## BaSr3SnSeS4 (space group P1, triclinic)
r2SCAN+rVV10 results
volume of the conventional unit cell: 286.9 Å³
number of atoms in the cell: 10
volume per atom: 28.69 Å³

## KAlS2 (space group C2/c, monoclinic)
SevenNet-l3i5 (machine-learned potential) results
volume of the conventional unit cell (Z = 4): 448.5 Å³

## KNa2Cu3Sb2 (space group R-3m, rhombohedral)
DFT-r2SCAN results
volume of the conventional unit cell (hexagonal axes, 24 atoms): 574.8 Å³
volume per atom: 23.95 Å³

## Ti3NbAl4 (space group C2/m, monoclinic)
DFT-PBEsol results
volume of the conventional unit cell: 254.4 Å³
number of atoms in the cell: 16
volume per atom: 15.90 Å³

## MgLaCo2P2 (space group P-3m1, trigonal)
PET-OMat-S (machine-learned potential) results
volume of the conventional unit cell: 95.04 Å³
number of formula units Z: 1

## LaGa2 (space group P6/mmm, hexagonal)
DFT-r2SCAN results
volume of the conventional unit cell (3 atoms): 71.75 Å³

## C3H12AlN (space group R3m, rhombohedral)
PET-OMat-S+D3(BJ) (machine-learned potential) results
volume of the conventional unit cell (hexagonal axes, 51 atoms): 476.7 Å³

## CaPbTi2O6 (space group P4/mmm, tetragonal)
MACE-MPA-0 (machine-learned potential) results
volume of the conventional unit cell (Z = 1): 121.6 Å³

## D019 ZrNi3
DFT-r2SCAN results
volume of the conventional unit cell: 102.6 Å³
number of atoms in the cell: 8

## Sr2V3O9 (space group Cc, monoclinic)
r2SCAN+U results
volume of the conventional unit cell (Z = 4): 740.9 Å³

## HfZr3O (space group Pm-3m, cubic)
DFT-r2SCAN results
volume of the conventional unit cell (Z = 1): 93.20 Å³

## CuInBi (space group I4mm, tetragonal)
rev-vdW-DF2 results
volume of the conventional unit cell: 137.9 Å³
number of formula units Z: 2

## Ho3Cu3Sb4 (space group I-43d, cubic)
DFT-r2SCAN results
volume of the conventional unit cell (Z = 4): 860.4 Å³

## CsAu2F7 (space group C2/c, monoclinic)
DFT-PBEsol results
volume of the conventional unit cell: 769.7 Å³
number of formula units Z: 4

## Nb3MnFe2 (space group P4/mmm)
DFT-r2SCAN results
volume of the conventional unit cell (6 atoms): 86.53 Å³

## Ba3Bi4O12 (space group Im-3, cubic)
DFT-PBEsol results
volume of the conventional unit cell (38 atoms): 623.2 Å³

## HfZrN2 (space group P-6m2, hexagonal)
DFT-PBEsol results
volume of the conventional unit cell: 46.27 Å³
number of formula units Z: 1

## AcMgAl3 (space group I-4m2)
DFT-r2SCAN results
volume of the conventional unit cell (Z = 2): 236.5 Å³

## Hf4NiGe4 (space group Pnma, orthorhombic)
DFT-PBEsol results
volume of the conventional unit cell (Z = 4): 612.7 Å³

## Cu3ScAl2O6 (space group C2/m, monoclinic)
PET-MAD-S 1.6 (machine-learned potential) results
volume of the conventional unit cell (Z = 2): 259.5 Å³
volume per atom: 10.81 Å³

## LaLi3Al2 (space group P6/mmm, hexagonal)
PET-MAD-S 1.6 (machine-learned potential) results
volume of the conventional unit cell (6 atoms): 125.8 Å³
volume per atom: 20.97 Å³

## CdHg3Te4 (space group P-43m, cubic)
PET-MAD-S 1.6 (machine-learned potential) results
volume of the conventional unit cell (8 atoms): 283.7 Å³

## Ta3NbS8 (space group R-3m)
vdW-DF-cx results
volume of the conventional unit cell (hexagonal axes): 689.2 Å³
number of formula units Z: 3
volume per atom: 19.14 Å³

## CeNi2Al3 (space group P6/mmm, hexagonal)
DFT-r2SCAN results
volume of the conventional unit cell (Z = 1): 96.66 Å³
volume per atom: 16.11 Å³

## Sr2N2Cl (space group C2/c)
HISS results
volume of the conventional unit cell: 395.2 Å³
number of atoms in the cell: 20
volume per atom: 19.76 Å³

## B2 TiAl (space group Pm-3m, cubic)
DFT-PBE results
volume of the conventional unit cell: 32.34 Å³
number of formula units Z: 1

## SrAuAs (space group P-6m2, hexagonal)
HSE03+SOC results
volume of the conventional unit cell (3 atoms): 75.02 Å³

## TbAu3In2 (space group P6_3/mmc, hexagonal)
DFT-PBEsol results
volume of the conventional unit cell (12 atoms): 246.6 Å³

## Hg2SnCl6 (space group C2/m, monoclinic)
DFT-r2SCAN results
volume of the conventional unit cell (18 atoms): 549.4 Å³

## NbWMn2 (space group Fm-3m, cubic)
MACE-MPA-0 (machine-learned potential) results
volume of the conventional unit cell: 224.0 Å³
number of formula units Z: 4

## Mg3TaS4 (space group Cmmm, orthorhombic)
MACE-MPA-0 (machine-learned potential) results
volume of the conventional unit cell (16 atoms): 275.2 Å³

## CaFe2O4-type NaV2O4
DFT-r2SCAN results
volume of the conventional unit cell: 279.2 Å³
number of atoms in the cell: 28